First-principles data

When Ag3Te2Cl in P-1, No. 2 is calculated with r2SCAN+rVV10, the E_above_hull is 60 meV/atom, the atomization energy per atom is 2.85 eV per atom, the ρ is 6.71 g cm⁻³ and the formation energy with SOC is -0.210 eV per atom.